Simulation summary

formula  symmetry  theory  ΔE to next VB (same spin) [eV]
NpNaCsF6  P-31c, trigonal  r²SCAN  0.00
WNaCl6  C2/c, monoclinic  r²SCAN+U+rVV10  0.66